DFT results

At the r2SCAN level, orthorhombic AgLa₂Se (Cmcm) shows a total spin moment of 0.00 μB/formula unit.